According to PBE, SrEuAuAs [F-43m] has a total magnetic moment per formula unit of 7.0 μB.
At the vdW-DF-cx level, intermetallic CoNiMn$_2$ [P4/mmm] shows a net magnetic moment per formula unit of 8.75 μB.